## InGa2As3 (Cc)
r2SCAN+rVV10 results
G: 39.9 GPa
Young's modulus E: 100 GPa
Poisson's ratio: 0.26
theoretical density: 5.47 g/cc
bulk modulus of elasticity: 69.2 GPa
universal anisotropy index A^U: 0.53

## YbTl (Pm-3m)
r2SCAN results
G: 22.9 GPa
Young's modulus E: 58.9 GPa
Poisson's ratio: 0.29
theoretical density: 11.4 g/cc
bulk modulus of elasticity: 45.8 GPa
universal anisotropy index A^U: 1.7

## MgNiTi2O6 (R3)
r2SCAN+U results
G: 94 GPa
Young's modulus E: 242 GPa

## CoCa (R$\bar{3}$m)
r2SCAN+rVV10 results
G: 16.5 GPa
Young's modulus E: 43.1 GPa
Poisson's ratio: 0.30
theoretical density: 3.32 g/cc
bulk modulus of elasticity: 34.0 GPa
universal anisotropy index A^U: 3.2

## tetragonal Tm<sub>2</sub>CoIn<sub>8</sub> (P4/mmm)
PBEsol results
G: 34 GPa
Young's modulus E: 89 GPa

## TiV$_{3}$Sb$_{2}$P$_{6}$O$_{24}$ (P1)
r2SCAN+U results
G: 45.0 GPa
Young's modulus E: 114 GPa
Poisson's ratio: 0.27
theoretical density: 3.54 g/cc
bulk modulus of elasticity: 75.1 GPa
universal anisotropy index A^U: 0.67

## Ni$_{2}$Si$_{3}$P (Pn$\bar{3}$m)
r2SCAN results
G: 28 GPa
Young's modulus E: 79 GPa

## PdCaSeO$_{6}$ (P312)
r2SCAN results
G: 60.1 GPa
Young's modulus E: 155 GPa
Poisson's ratio: 0.29
theoretical density: 4.91 g/cc
bulk modulus of elasticity: 111 GPa
universal anisotropy index A^U: 0.71

## TlICl$_{4}$ (Fddd)
r2SCAN results
G: 5 GPa
Young's modulus E: 14 GPa

## Ca4ZrTi3Si4O20 (P-1)
r2SCAN results
G: 72 GPa
Young's modulus E: 181 GPa

## HgAgLu$_{2}$ (Fm$\bar{3}$m)
r2SCAN+rVV10 results
G: 32 GPa
Young's modulus E: 86 GPa

## Co$_{5}$WTi$_{4}$ (P4/mmm)
r2SCAN results
G: 93.2 GPa
Young's modulus E: 238 GPa
Poisson's ratio: 0.28
theoretical density: 8.32 g/cc
bulk modulus of elasticity: 178 GPa
universal anisotropy index A^U: 0.05